r2SCAN run on LaY2MgO (P4/mmm) finished: mean Bader charge on lanthanum atoms = 0.62 e, mean Bader charge on yttrium atoms = 0.82 e, mean Bader charge on magnesium atoms = -0.68 e, mean Bader charge on oxygen atoms = -1.57 e
r2SCAN+rVV10 run on C12H16AgClN4O6 (P-42_1c) finished: mean Bader charge on silver atoms = 0.75 e, mean Bader charge on carbon atoms = 0.54 e, mean Bader charge on oxygen atoms = -1.08 e, mean Bader charge on nitrogen atoms = -1.37 e, mean Bader charge on hydrogen atoms = 0.09 e, mean Bader charge on chlorine atoms = 3.32 e
r2SCAN+rVV10 run on C4H14Ga2N2Se5 (C2/c) finished: mean Bader charge on nitrogen atoms = -1.14 e, mean Bader charge on hydrogen atoms = 0.22 e, mean Bader charge on gallium atoms = 1.07 e, mean Bader charge on carbon atoms = 0.15 e, mean Bader charge on selenium atoms = -0.71 e
r2SCAN run on YPdCuGe2 (I-4m2) finished: mean Bader charge on yttrium atoms = 1.74 e, mean Bader charge on palladium atoms = -0.71 e, mean Bader charge on copper atoms = -0.07 e, mean Bader charge on germanium atoms = -0.48 e
r2SCAN run on BaLaCo4As4 (P4/mmm) finished: mean Bader charge on barium atoms = 1.31 e, mean Bader charge on lanthanum atoms = 1.53 e, mean Bader charge on cobalt atoms = 0.07 e, mean Bader charge on arsenic atoms = -0.77 e
r2SCAN run on Rb2CuF6 (I4/mmm) finished: mean Bader charge on rubidium atoms = 0.92 e, mean Bader charge on copper atoms = 1.81 e, mean Bader charge on fluorine atoms = -0.61 e
r2SCAN run on Mg2Au2Ga3 (C2/m) finished: mean Bader charge on magnesium atoms = 1.60 e, mean Bader charge on gold atoms = -1.73 e, mean Bader charge on gallium atoms = 0.09 e
r2SCAN run on HfTi4Cu (P4/mmm) finished: mean Bader charge on hafnium atoms = -0.37 e, mean Bader charge on copper atoms = -1.23 e
r2SCAN run on CrMnGaC (P6_3mc) finished: mean Bader charge on chromium atoms = 0.99 e, mean Bader charge on manganese atoms = 0.87 e, mean Bader charge on gallium atoms = -0.35 e, mean Bader charge on carbon atoms = -1.50 e
r2SCAN+rVV10 run on TlAgScCl6 (C2) finished: mean Bader charge on thallium atoms = 0.82 e, mean Bader charge on silver atoms = 0.85 e, mean Bader charge on scandium atoms = 2.02 e, mean Bader charge on chlorine atoms = -0.61 e
r2SCAN run on Ti4PdBi2 (I4/mcm) finished: mean Bader charge on titanium atoms = 1.11 e, mean Bader charge on palladium atoms = -1.82 e, mean Bader charge on bismuth atoms = -1.31 e
r2SCAN run on La2PtCuGe4 (Amm2) finished: mean Bader charge on lanthanum atoms = 1.56 e, mean Bader charge on platinum atoms = -1.26 e, mean Bader charge on copper atoms = -0.31 e, mean Bader charge on germanium atoms = -0.39 e
r2SCAN run on Pd6AgAu3 (P2_1/m) finished: mean Bader charge on palladium atoms = 0.03 e, mean Bader charge on silver atoms = 0.18 e, mean Bader charge on gold atoms = -0.13 e
r2SCAN run on MgPdAu (P63/mmc) finished: mean Bader charge on magnesium atoms = 1.63 e, mean Bader charge on palladium atoms = -0.48 e, mean Bader charge on gold atoms = -1.15 e
r2SCAN run on Zr5Cu4Al (P4/mmm) finished: mean Bader charge on zirconium atoms = 1.16 e, mean Bader charge on copper atoms = -1.22 e, mean Bader charge on aluminum atoms = -0.92 e
r2SCAN run on RuRhPd2 (R3m) finished: mean Bader charge on ruthenium atoms = 0.18 e, mean Bader charge on rhodium atoms = -0.02 e, mean Bader charge on palladium atoms = -0.08 e